First-principles data

Calculations on HfZrCS (space group P3̄m1, #164) with r²SCAN yield a DOS at EF with SOC of 0.16 per eV per atom and a cohesive energy Ec including the spin-orbit interaction of 7.06 eV/atom.
With r2SCAN, for the best-conducting or the mean polarisation, we obtain for Nb5Rh (space group Cmmm) a first plasmon energy Ep (best-conducting or mean polarisation) of 10.93 eV.
With r2SCAN+rVV10 with HSE06 band edges, we obtain for a tetragonal TiAl(110) contact on cubic NaF(100) (remark: this method failed a lab check: a barrier's change between two metals on one substrate) an n-type Schottky barrier of 2.53 eV and a p-type Schottky barrier of 6.31 eV.
With r²SCAN, we obtain for CuMnZrS4 (space group Imma) a magnetic moment on the copper atom of -0.09 μ_B, a magnetic moment on the manganese atom of 3.87 μ_B and a magnetic moment on the zirconium atom of 0.04 μ_B.
With r²SCAN, we obtain for BaYB12 (space group P4/mmm) an ε2 at 0.5 eV excluding the intraband (Drude) term of 4.7, an ε2 at 0.75 eV excluding the intraband (Drude) term of 13, an ε2 at 1 eV excluding the intraband (Drude) term of 5.7, an ε2 at 1.25 eV excluding the intraband (Drude) term of 2.2, an ε2 at 1.5 eV excluding the intraband (Drude) term of 1.2 and an ε2 at 2 eV excluding the intraband (Drude) term of 0.80.
Calculations on AuTeO₄ (space group Cmmm, #65) with r2SCAN+rVV10 yield an orbital-resolved DOS at EF for Au 5d (eV⁻¹ per Au atom) of 0.71, an orbital-resolved DOS at EF for Te 5s (eV⁻¹ per Te atom) of 0.27, an orbital-resolved DOS at EF for Te 5p (eV⁻¹ per Te atom) of 0.046 and an orbital-resolved DOS at EF for O 2p (eV⁻¹ per O atom) of 0.23.
With TM, we obtain for an Ag₃SeF₂(010) slab (space group Immm, #71) (thickness t = 10.3 Å) a work function Φ of 5.15 eV.
Calculations on a calcium vacancy defect (VCa) in Ca₄Nb₂O₉ (space group P2₁/c, #14) (4e site (0.41, 0.05, 0.16)) with r2SCAN with HSE06 band edges (remark: By its imaginary polar vibration the perfect crystal would distort at 0 K, and these numbers are for the undistorted form) yield a number of singly occupied orbitals in the +4 charge state of 0.00, a number of singly occupied orbitals in the +3 charge state of 1, a number of singly occupied orbitals in the +2 charge state of 0.00, a number of singly occupied orbitals in the -1 charge state of 1 and a number of singly occupied orbitals in the -2 charge state of 0.00.
With r2SCAN+SOC, we obtain for LaPdSb (space group P6₃/mmc, #194) (remark: doubtful: it includes the strain energy of another functional's geometry) a formation energy of -1.26 eV/atom.
Calculations on BaSrAg2Zn2 (space group P-3m1) with r²SCAN yield a density of states at the Fermi level of 0.57 per eV per atom.
With GGA-PBEsol, we obtain for Ge₅SiN₈ (space group R3̄m, #166) a wavenumber of the lowest-lying optical phonon at the Brillouin zone centre (negative if imaginary) of 149.7 1/cm, an average high-frequency dielectric constant of 6.624, an average lattice thermal conductivity at 300 K of 48.36 W/m·K, a κL perpendicular to c at 300 K of 48.01 W/m·K, a mean phonon thermal conductivity κph at 300 K, excluding phonon-isotope scattering of 51.60 W/m·K and a n∞ (orientational average) of 2.574.
With r2SCAN+rVV10, we obtain for a tetragonal Bi₂O₂Se(112)/rhombohedral YOF(0001) stack, lattice match 2 a work of separation (WoS) of 0.392 J m⁻², a d_min (film–substrate) of 2.53 Å and an interfacial dipole of 0.0816 eV.